{"formula": "Ti8Si5Ge3", "sg": "Pm", "xc": "PBE", "unit cell volume [Å³]": 249.0, "number of formula units Z": 1, "volume per atom [Å³]": 15.57}